First-principles data

BaBi(CO3)2 (C2/c)
functional: r²SCAN
optical absorption per unit volume of a small spherical particle in water between 400 and 700 nm: 8.7 μm²/μm³
optical absorption per unit volume of a small spherical particle in water between 700 and 1350 nm: 19 μm²/μm³

Y6Al2C (Fm-3m)
functional: r²SCAN
optical absorption per unit volume of a small spherical particle in water between 400 and 700 nm: 20 μm²/μm³
optical absorption per unit volume of a small spherical particle in water between 700 and 1350 nm: 5.3 μm²/μm³

Mg6ZnIn (P-6m2)
functional: r²SCAN
optical absorption per unit volume of a small spherical particle in water between 400 and 700 nm: 5.9 μm²/μm³
optical absorption per unit volume of a small spherical particle in water between 700 and 1350 nm: 1.7 μm²/μm³

Mn2ZrAl (Fm-3m)
functional: r²SCAN
optical absorption per unit volume of a small spherical particle in water between 400 and 700 nm: 20 μm²/μm³
optical absorption per unit volume of a small spherical particle in water between 700 and 1350 nm: 5.7 μm²/μm³

Mg4In5Sn2 (P2/m)
functional: r²SCAN
optical absorption per unit volume of a small spherical particle in water between 400 and 700 nm: 8.4 μm²/μm³
optical absorption per unit volume of a small spherical particle in water between 700 and 1350 nm: 1.3 μm²/μm³

Ba2Au3In4Sn (P-4m2)
functional: r²SCAN
optical absorption per unit volume of a small spherical particle in water between 400 and 700 nm: 19 μm²/μm³
optical absorption per unit volume of a small spherical particle in water between 700 and 1350 nm: 5.7 μm²/μm³

BaCaMg2Ge2 (P-3m1)
functional: r²SCAN
optical absorption per unit volume of a small spherical particle in water between 400 and 700 nm: 12 μm²/μm³
optical absorption per unit volume of a small spherical particle in water between 700 and 1350 nm: 2.4 μm²/μm³

Cu6Zn6In (Immm)
functional: r²SCAN
optical absorption per unit volume of a small spherical particle in water between 400 and 700 nm: 9.4 μm²/μm³
optical absorption per unit volume of a small spherical particle in water between 700 and 1350 nm: 2.0 μm²/μm³

Sr2AuN (Cmcm)
functional: r²SCAN
optical absorption per unit volume of a small spherical particle in water between 400 and 700 nm: 17 μm²/μm³
optical absorption per unit volume of a small spherical particle in water between 700 and 1350 nm: 4.0 μm²/μm³

ZrTaSi (Pnma)
functional: r²SCAN
optical absorption per unit volume of a small spherical particle in water between 400 and 700 nm: 14 μm²/μm³
optical absorption per unit volume of a small spherical particle in water between 700 and 1350 nm: 5.0 μm²/μm³

LuNi2SiH (Cmcm)
functional: r²SCAN
optical absorption per unit volume of a small spherical particle in water between 400 and 700 nm: 16 μm²/μm³
optical absorption per unit volume of a small spherical particle in water between 700 and 1350 nm: 7.0 μm²/μm³

LaYZn2Ge2 (P6_3/mmc)
functional: r²SCAN
optical absorption per unit volume of a small spherical particle in water between 400 and 700 nm: 14 μm²/μm³
optical absorption per unit volume of a small spherical particle in water between 700 and 1350 nm: 4.0 μm²/μm³

BaCa2Ir (Cmcm)
functional: r²SCAN+rVV10
optical absorption per unit volume of a small spherical particle in water between 400 and 700 nm: 23 μm²/μm³
optical absorption per unit volume of a small spherical particle in water between 700 and 1350 nm: 7.6 μm²/μm³

CaAgBi2 (P4/mmm)
functional: r²SCAN+rVV10
optical absorption per unit volume of a small spherical particle in water between 400 and 700 nm: 23 μm²/μm³
optical absorption per unit volume of a small spherical particle in water between 700 and 1350 nm: 4.7 μm²/μm³

Mg14SiBi (P-6m2)
functional: r²SCAN
optical absorption per unit volume of a small spherical particle in water between 400 and 700 nm: 6.7 μm²/μm³
optical absorption per unit volume of a small spherical particle in water between 700 and 1350 nm: 1.9 μm²/μm³

ScPtSi (P-62m)
functional: r²SCAN
optical absorption per unit volume of a small spherical particle in water between 400 and 700 nm: 15 μm²/μm³
optical absorption per unit volume of a small spherical particle in water between 700 and 1350 nm: 6.2 μm²/μm³

SrRuRhAs2 (I-4m2)
functional: r²SCAN
optical absorption per unit volume of a small spherical particle in water between 400 and 700 nm: 18 μm²/μm³
optical absorption per unit volume of a small spherical particle in water between 700 and 1350 nm: 6.0 μm²/μm³

NiZn3 (P6_3/mmc)
functional: r²SCAN
optical absorption per unit volume of a small spherical particle in water between 400 and 700 nm: 16 μm²/μm³
optical absorption per unit volume of a small spherical particle in water between 700 and 1350 nm: 4.5 μm²/μm³

Y2PI2 (P-3m1)
functional: r²SCAN+rVV10
optical absorption per unit volume of a small spherical particle in water between 400 and 700 nm: 9.8 μm²/μm³
optical absorption per unit volume of a small spherical particle in water between 700 and 1350 nm: 18 μm²/μm³

TaNb2In (P4/mmm)
functional: r²SCAN
optical absorption per unit volume of a small spherical particle in water between 400 and 700 nm: 12 μm²/μm³
optical absorption per unit volume of a small spherical particle in water between 700 and 1350 nm: 3.7 μm²/μm³

Hf2BN (Cmcm)
functional: r²SCAN
optical absorption per unit volume of a small spherical particle in water between 400 and 700 nm: 18 μm²/μm³
optical absorption per unit volume of a small spherical particle in water between 700 and 1350 nm: 5.2 μm²/μm³

Pd2CuSb (Fm-3m)
functional: r²SCAN
optical absorption per unit volume of a small spherical particle in water between 400 and 700 nm: 22 μm²/μm³
optical absorption per unit volume of a small spherical particle in water between 700 and 1350 nm: 8.2 μm²/μm³

La2RhIrIn4 (Amm2)
functional: r²SCAN
optical absorption per unit volume of a small spherical particle in water between 400 and 700 nm: 13 μm²/μm³
optical absorption per unit volume of a small spherical particle in water between 700 and 1350 nm: 6.1 μm²/μm³

Y4IrAl (F-43m)
functional: r²SCAN
optical absorption per unit volume of a small spherical particle in water between 400 and 700 nm: 16 μm²/μm³
optical absorption per unit volume of a small spherical particle in water between 700 and 1350 nm: 6.1 μm²/μm³